Simulation summary

According to PBEsol+DMFT at 600 K with a fixed double counting, Fe2Ir2H in I4/mmm (double counting: fixed, kelvin: 600) has a magnetic-ion character at the poorer band edge in DMFT, set to 0 if gapless or if a wide band determines the gap of 0.0 %.
At the r²SCAN+rVV10 level, Li8Se3S in Pm-3m (remark: doubtful: it includes the strain energy of another functional's geometry) shows a ΔE_mix vs. Fm-3m Li2S and Fm-3m Li2Se of 4.738 meV per atom.
At the PBEsol level, the (1 0 0) TiWO4 surface in I-4m2 (3.9 Å film) shows a vacuum work function of 4.01 eV.
At the r²SCAN level, ZnNiCe in P-62m shows a mass per unit volume of 8.12 g/cm³, an E_coh per atom of 3.73 eV per atom and a DOS at the Fermi level of 1.06 per eV per atom.
At the r²SCAN+U level, Mn3O5 in P2/c shows a mass per unit volume of 5.00 g/cm³.
At the r²SCAN level, SrPb2S3 in P-3m1 shows a CBM effective mass of 0.30 mₑ.
At the r²SCAN level, magnesium imide in P4/nmm (temperature: 300, carriers: electrons, doping: 19) shows a conduction-band deformation potential of 3.6 eV and a clamped-ion permittivity ε_∞ used for AMSET transport calculations of 3.5.
According to r²SCAN, Y2CdO4 in Fd-3m has a magnetic moment of 0.00 μ_B/atom.